ZnCrB2O6 in R-3
functional: r2SCAN+U
E_above_hull: 71 meV per atom
D_calc: 4.43 g/cm³

NdCsP4O12 in P2_1
functional: r2SCAN shifted to the HSE06 gap
long-wavelength index of refraction: 1.57
optical dielectric constant: 2.45
n at 589 nm: 1.58
birefringence Δn at long wavelengths: 0.009
Δn at 589 nm: 0.009
Abbe value: 75

shirokshinite (Mg2NaKSi4O10F2)
functional: DFT (r2SCAN)
wavenumber of the highest-lying longitudinal polar phonon: 1144 cm^-1

OsLi3O4 in P2/c
functional: r2SCAN shifted to the HSE06 gap
calculated absorption onset relative to the band gap: 0.04 eV
direct absorption onset at α = 10 μm⁻¹: 2.81 eV
direct absorption coefficient at 589 nm: 0.00 per μm
photovoltaic efficiency limit of a 0.5 μm film from direct optical transitions: 7.7 %